DFT results

Q: What does rev-vdW-DF2 give for TlInCl6 [C2] (-1.2% biaxial strain in the (001) plane)?
A: The strain energy is 1.630 meV/atom and the average in-plane stress (σxx + σyy)/2 (tensile > 0) is -0.592 GPa.

Q: What does SevenNet-l3i5 (machine-learned potential) give for MoO2 [Pa-3, cubic] (+3.6% shear strain between [001] and [110])?
A: The strain energy is 3.585 meV/atom and the shearing stress (τ) is 2.858 GPa.

Task: estimate the SCAN+rVV10 result for C [R-3m, rhombohedral] (+2.4% uniaxial strain along [0001]).
Answer: strain energy 0.453 meV/atom and uniaxial stress (+ tensile, − compressive) 0.870 GPa

Q: What does MACE-MPA-0 (machine-learned potential) give for Mn3Pt [P-4m2, tetragonal] (+3% biaxial strain in the (100) plane) (remark: doubtful)?
A: The strain energy is 10.98 meV/atom and the average in-plane stress (σxx + σyy)/2 (tensile > 0) is 3.727 GPa.